DFT results

r²SCAN run on Co₅HfSc₄ (space group No. 123) finished: E_f = -0.3 eV atom⁻¹